Q: What does DFT-r2SCAN give for Ti10CoAs5 (titanium cobalt arsenide) (I422)?
A: The magnetic moment is 0.00 μB/formula unit.